DFT results

SrVI4 in C2/m by r²SCAN+U+rVV10 => V–I nearest-neighbor distance 2.91 Å, Sr–I nearest-neighbor distance 3.23 Å
rhombohedral Co10Ga5Mn4Ti in R-3m by DFT (r2SCAN) => Mn–Co nearest-neighbor distance 2.42 Å, Co–Ga nearest-neighbor distance 2.44 Å, Ti–Co nearest-neighbor distance 2.48 Å
monoclinic Cl6CoPt in C2/c by r²SCAN+U+rVV10 => Pt–Cl nearest-neighbor distance 2.33 Å, Co–Cl nearest-neighbor distance 2.44 Å
NiIrO4 in Cmmm by DFT (r2SCAN) => Ir–O nearest-neighbor distance 1.85 Å, Ni–O nearest-neighbor distance 1.97 Å
monoclinic Nb2O9Sr4 in C2/c by DFT (r2SCAN) => Nb–O nearest-neighbor distance 1.86 Å, Sr–O nearest-neighbor distance 2.36 Å
tetragonal Pt5Rh4Ru in P4/mmm by DFT (r2SCAN) => Ru–Pt nearest-neighbor distance 2.71 Å, distance between nearest platinum atoms 2.73 Å, distance between nearest rhodium atoms 2.73 Å
orthorhombic Ag5Zn6 in Immm by DFT (r2SCAN) => Ag–Zn nearest-neighbor distance 2.60 Å
Hf2TaAl in P4/mmm by DFT (r2SCAN) => Hf–Ta nearest-neighbor distance 2.93 Å, Hf–Al nearest-neighbor distance 2.95 Å
rhombohedral HNbSeTe in R3m by r²SCAN+rVV10 => Nb–H nearest-neighbor distance 2.03 Å, Nb–Se nearest-neighbor distance 2.65 Å, H–Te nearest-neighbor distance 2.77 Å
Sr3In8 in Immm by DFT (r2SCAN) => distance between nearest indium atoms 2.78 Å, Sr–In nearest-neighbor distance 3.64 Å
tetragonal Cs3Ga8In in I-4m2 by DFT (r2SCAN) => distance between nearest gallium atoms 2.44 Å, In–Ga nearest-neighbor distance 2.73 Å, Cs–Ga nearest-neighbor distance 3.76 Å, distance between nearest cesium atoms 3.78 Å
triclinic BiClGa in P-1 by r²SCAN+rVV10 => Ga–Cl nearest-neighbor distance 2.41 Å, Bi–Ga nearest-neighbor distance 2.72 Å
orthorhombic Fe4Ge2Tm in Pnnm by DFT (r2SCAN) => distance between nearest iron atoms 2.39 Å, Fe–Ge nearest-neighbor distance 2.41 Å, Tm–Ge nearest-neighbor distance 2.95 Å
tetragonal ClMoO4Sc in P4/nmm by DFT (r2SCAN) => Mo–O nearest-neighbor distance 1.76 Å, Sc–O nearest-neighbor distance 2.07 Å, Sc–Cl nearest-neighbor distance 2.46 Å
NaNi2H3S2O10 in C2/m by r²SCAN+U => H–O nearest-neighbor distance 0.97 Å, S–O nearest-neighbor distance 1.45 Å, Ni–O nearest-neighbor distance 1.98 Å, Na–O nearest-neighbor distance 2.40 Å
hexagonal NiPRh in P-62m by DFT (r2SCAN) => Ni–P nearest-neighbor distance 2.23 Å, Rh–P nearest-neighbor distance 2.31 Å
Zr3Co in Cmcm by DFT (r2SCAN) => Zr–Co nearest-neighbor distance 2.60 Å
Ti3Mn2Ga in P4/mmm by DFT (r2SCAN) => Ti–Mn nearest-neighbor distance 2.51 Å, Ti–Ga nearest-neighbor distance 2.73 Å
hexagonal AlB4Zr in P6/mmm by DFT (r2SCAN) => distance between nearest boron atoms 1.76 Å, Al–B nearest-neighbor distance 2.39 Å, Zr–B nearest-neighbor distance 2.57 Å
MgV6P4 in P-6m2 by DFT (r2SCAN) => V–P nearest-neighbor distance 2.34 Å, Mg–P nearest-neighbor distance 2.81 Å
monoclinic C8H13ClN4O3 in C2 by r²SCAN+rVV10 => H–N nearest-neighbor distance 1.02 Å, C–H nearest-neighbor distance 1.08 Å, C–O nearest-neighbor distance 1.23 Å, distance between nearest carbon atoms 1.36 Å, H–Cl nearest-neighbor distance 2.08 Å
orthorhombic Cs2ScSe3 in Cmcm by r²SCAN+rVV10 => Sc–Se nearest-neighbor distance 2.48 Å, Cs–Se nearest-neighbor distance 3.64 Å
tetragonal V5W4Zn in P4/mmm by DFT (r2SCAN) => V–W nearest-neighbor distance 2.62 Å, V–Zn nearest-neighbor distance 2.64 Å
K4PdP2S8 in P-1 by r²SCAN+rVV10 => P–S nearest-neighbor distance 2.01 Å, Pd–S nearest-neighbor distance 2.35 Å, K–S nearest-neighbor distance 3.08 Å